First-principles data

CdAg2SiSe4 (No. 31)
functional: r2SCAN meta-GGA
volume of the unit cell: 410.2 Å³
number of formula units Z: 2
volume per atom: 25.64 Å³

Cr3Co7 (C2/m)
functional: DFT (PBEsol)
volume of the unit cell: 204.1 Å³
number of formula units Z: 2

MgBaSi (No. 62)
functional: DFT (PBEsol)
volume of the unit cell: 322.4 Å³
number of formula units Z: 4

FeB-type YPt (Pnma)
functional: rev-vdW-DF2
volume of the unit cell: 174.9 Å³
number of atoms in the cell: 8

In3RuIr2Mg3 (No. 189)
functional: MS-PBEl
volume of the unit cell: 157.5 Å³
number of formula units Z: 1

Pt3Li4Si (No. 155)
functional: r2SCAN+rVV10
volume of the unit cell (hexagonal axes, 48 atoms): 673.4 Å³

UO2Cl2 (No. 166)
functional: HSE06+D3(BJ)
volume of the unit cell (hexagonal axes, Z = 3): 288.8 Å³
volume per atom: 19.25 Å³

GaInAu4 (No. 5)
functional: DFT (PBE)
volume of the unit cell (12 atoms): 231.2 Å³

zinc-blende BP (No. 216)
functional: HSE06 hybrid DFT
volume of the unit cell (Z = 4): 92.26 Å³
volume per atom: 11.53 Å³

SnSc4Te3 (No. 221)
functional: GAM
volume of the unit cell (8 atoms): 209.4 Å³
volume per atom: 26.17 Å³

YSc2Pd4Zn (R-3m)
functional: DFT (PBEsol)
volume of the unit cell (hexagonal axes): 419.3 Å³
number of formula units Z: 3
volume per atom: 17.47 Å³

TiGaSc2O6 (No. 33)
functional: HSE06 hybrid DFT
volume of the unit cell (40 atoms): 463.2 Å³
volume per atom: 11.58 Å³